Simulation summary

Q: What does r²SCAN give for V2CoNi5 (#139) (remark: doubtful)?
A: The formation enthalpy is -0.15 eV atom⁻¹.

Q: What does r²SCAN give for Pt2PbTe (#59)?
A: The formation enthalpy is -0.26 eV atom⁻¹.

Task: estimate the PBEsol result for As2GaN3 (#156).
Answer: formation enthalpy 0.37 eV atom⁻¹

Task: estimate the r2SCAN+rVV10 result for TeSe (#59).
Answer: formation enthalpy 0.11 eV atom⁻¹

Task: estimate the r²SCAN result for Hf2V2CN3 (#65).
Answer: formation enthalpy -1.41 eV atom⁻¹

Q: What does r2SCAN+U give for FeGa2O4 (#141)?
A: The formation enthalpy is -1.99 eV atom⁻¹.

Task: estimate the r2SCAN+rVV10 result for InSnSeI (#156).
Answer: formation enthalpy -0.40 eV atom⁻¹

Task: estimate the r2SCAN+rVV10 result for Bi2SbS4I (#12).
Answer: formation enthalpy -0.38 eV atom⁻¹

Q: What does r²SCAN give for Au3Sn5Sb (P2/m)?
A: The formation enthalpy is -0.10 eV atom⁻¹.

Q: What does r²SCAN give for Y2Co3Al9 (#15)?
A: The formation enthalpy is -0.53 eV atom⁻¹.

Q: What does r²SCAN give for Sr2Zn3O5 (#71)?
A: The formation enthalpy is -2.10 eV atom⁻¹.

Task: estimate the r²SCAN result for Ti2Tl2N (#194).
Answer: formation enthalpy -0.77 eV atom⁻¹

Q: What does HSE06+D3(BJ) give for NbPt3S4Se4 (#187) (remark: doubtful: it includes the strain energy of another functional's geometry)?
A: The formation enthalpy is -0.14 eV atom⁻¹.

Q: What does r²SCAN give for Ca3ZnO4 (Pm)?
A: The formation enthalpy is -2.68 eV atom⁻¹.

Q: What does r²SCAN give for Rb2SnSb2 (#72)?
A: The formation enthalpy is -0.48 eV atom⁻¹.

Q: What does r²SCAN give for Y8O (#164) (no spin)?
A: The formation enthalpy is -0.64 eV atom⁻¹.